Mg2Ru12P7 in P-6; r2SCAN; absorption cross section per unit volume of a small sphere in water from 400 to 700 nm 11 μm²/μm³; absorption cross section per unit volume of a small sphere in water from 700 to 1350 nm 3.4 μm²/μm³